First-principles data

Formula, Space group, Method, Remark, Magnetic moment [μB/formula unit]
nickel rhodite, "Imma, no. 74", r2SCAN+U, -, 0.00
ZrVS4, "P-6m2, no. 187", r2SCAN, another spin order may be lower, 1.02
Ba2Mn3As4, "P21/m, no. 11", r2SCAN, -, 0.00
Li3TaS4, "Pmn21, no. 31", r2SCAN, -, 0.00
ScCoRuIn, "F-43m, no. 216", r2SCAN, -, 0.00
MgP2, "Pna21, no. 33", r2SCAN+rVV10, -, 0.00
Y2Bi12HfRuO24, "R-3, no. 148", r2SCAN, -, 0.00
CoNiPt6, "P4/mmm, no. 123", r2SCAN, -, 4.65
Rb2CaMnF6, "Fm-3m, no. 225", r2SCAN, -, 5.0
yttrium disilicide, "Cmcm, no. 63", r2SCAN, -, 0.00
AgSbSeO2F6, "P21/c, no. 14", r2SCAN, -, 0.00
Ca4NiCo3, "Pmm2, no. 25", r2SCAN, another spin order may be lower, 3.92
CsKAl2O4, "Pbca, no. 61", r2SCAN+rVV10, -, 0.00
Fe3Co3Si2, "R3m, no. 160", r2SCAN, -, 11.00
LaYCd4, "Pmmm, no. 47", r2SCAN, the magnetic order is undecided, 0.22
defect chalcopyrite mercury gallium selenide, -, r2SCAN+rVV10, -, 0.00